DFT results

| Formula | Space group | System | Functional | Remark | Result |
|---|---|---|---|---|---|
| B2PSb | P-4m2, tetragonal | on the lattice of B2PAs | HSE06 | - | lowest zone-centre optic mode frequency (negative when imaginary) 208.5 cm-1 |
| VAu2 | Immm, orthorhombic | - | PET-OMat-S (machine-learned potential) | not the ground state; doubtful: it relaxed to a cell whose proportions differ from the given one's by over 8% | lowest zone-centre optic mode frequency (negative when imaginary) 114.7 cm-1 |
| ordered SrMg0.5Zn0.5 | P4/mmm, tetragonal | +2.25% shear strain between [100] and [001] | HISS | - | lowest zone-centre optic mode frequency (negative when imaginary) 75.62 cm-1 |
| Y3Sc2InN6 | C2/m, monoclinic | +2.4% uniaxial strain along [010] | PBEsol | - | lowest zone-centre optic mode frequency (negative when imaginary) -132.8 cm-1 |
| Li2CdThTe4 | P2/m | - | PBEsol | - | lowest zone-centre optic mode frequency (negative when imaginary) 24.58 cm-1 |
| RbNaOsO4 | I-4 | - | HSE06 | - | lowest zone-centre optic mode frequency (negative when imaginary) 76.53 cm-1 |
| Hf2Zr2O | P-3m1, trigonal | - | HISS | - | lowest zone-centre optic mode frequency (negative when imaginary) 70.09 cm-1 |
| ordered HgSe0.5Te0.5 | P3m1, trigonal | - | PET-OMAD-S (machine-learned potential) | - | lowest zone-centre optic mode frequency (negative when imaginary) 12.42 cm-1 |
| BaAg2GaGe | I4mm | - | LDA | - | lowest zone-centre optic mode frequency (negative when imaginary) 40.43 cm-1 |
| γ-molybdenum monocarbide | P-6m2, hexagonal | +2% biaxial strain in the (10-10) plane | LDA | - | lowest zone-centre optic mode frequency (negative when imaginary) 505.2 cm-1 |
| ordered Ba0.5Ca0.5Se | P6_3/mmc, hexagonal | on the lattice of BaCaS2 | PBEsol | - | lowest zone-centre optic mode frequency (negative when imaginary) 66.47 cm-1; mean clamped-ion dielectric constant 6.252; orientationally averaged refractive index in the long-wavelength limit 2.500; Δn (ne − no) 0.169 |
| ordered Mg0.75Hg0.25Te | P-43m, cubic | at 2 GPa | r²SCAN | - | lowest zone-centre optic mode frequency (negative when imaginary) 27.14 cm-1 |
| cesium hexafluoroiodate(V) | R-3m, rhombohedral | - | SevenNet-l3i5 (machine-learned potential) | - | lowest zone-centre optic mode frequency (negative when imaginary) -97.51 cm-1 |
| Sc3YAlN5 | I4mm, tetragonal | - | r²SCAN | - | lowest zone-centre optic mode frequency (negative when imaginary) -213.6 cm-1 |
| H4GeNCl3 | R3 | at 0.5 GPa | vdW-DF2 | - | lowest zone-centre optic mode frequency (negative when imaginary) 62.30 cm-1 |
| 9R-barium ruthenium trioxide | - | +3.6% shear strain between [1-100] and [11-20] | PBEsol | - | lowest zone-centre optic mode frequency (negative when imaginary) 52.35 cm-1 |